DFT results

- LaAgMg3In2 in P-4m2: PET-OMAD-S (machine-learned potential) cell volume 170.5 Å³, number of formula units Z 1, volume per atom 24.36 Å³
- HfZrTaCu in I4/mmm: PET-OMat-S (machine-learned potential) unit cell volume (Z = 4) 302.6 Å³
- Ba2TiZrO6 in Fm-3m: PBE conventional cell volume (40 atoms) 559.9 Å³
- MgBeTe2 in I-42d: r2SCAN+rVV10 volume of the unit cell 438.9 Å³, number of formula units Z 4